{"compound": "Ba3In2Sn4", "space_group": "C2/m, #12", "method": "r2SCAN", "formation energy [eV per atom]": -0.68}